tin scandium selenide Sn$_2$Sc$_2$Se$_5$ (Cm) by GGA-PBE -> volume of the conventional unit cell (Z = 2) 477.7 Å³